[r2SCAN] AgPd8Te2 (C2/m): energy above the ground-state hull = 13 meV atom⁻¹, cohesive energy of the solid = 3.86 eV atom⁻¹, electronic DOS g(EF) = 0.46 per eV per atom, unrenormalized Sommerfeld coefficient γ0 = 11.9 mJ/(mol K²), density = 10.86 g/cm³, formation energy with SOC = -0.200 eV atom⁻¹
[r2SCAN] Ag7Pt (Fm-3m): energy above the ground-state hull = 0.0 meV atom⁻¹, cohesive energy of the solid = 3.25 eV atom⁻¹, electronic DOS g(EF) = 0.21 per eV per atom, unrenormalized Sommerfeld coefficient γ0 = 4.00 mJ/(mol K²), density = 11.67 g/cm³, formation energy with SOC = -0.019 eV atom⁻¹
[r2SCAN] chalcopyrite cadmium germanium diphosphide (CdGeP2): constant-volume heat capacity at 50 K = 26.0 J/(mol K), constant-volume heat capacity at 100 K = 50.0 J/(mol K), constant-volume heat capacity at 200 K = 78.4 J/(mol K), constant-volume heat capacity at 298 K = 88.8 J/(mol K), constant-volume heat capacity at 600 K = 96.8 J/(mol K), constant-volume heat capacity at 1000 K = 98.8 J/(mol K)
[r2SCAN] MoRuP (Pnma): vib. entropy (50 K) = 3.6 J/(mol K), vib. entropy (100 K) = 18.3 J/(mol K), vib. entropy (200 K) = 50.4 J/(mol K), vib. entropy (298 K) = 75.3 J/(mol K), vib. entropy (600 K) = 124.2 J/(mol K), vib. entropy (1000 K) = 161.7 J/(mol K)